ThRhSb (space group F-43m)
functional: PBEsol
unit-cell volume: 292.8 Å³
number of formula units Z: 4

LiLa2Sn4 (space group Amm2)
functional: r2SCAN
unit-cell volume (14 atoms): 383.7 Å³

SrCu2O4 (space group P4/mnc)
functional: r²SCAN+U
unit-cell volume (14 atoms): 195.4 Å³
volume per atom: 13.96 Å³

Cd3Zn2S5 (space group Cm)
functional: PET-OMAD-S (machine-learned potential)
unit-cell volume: 447.1 Å³
number of formula units Z: 2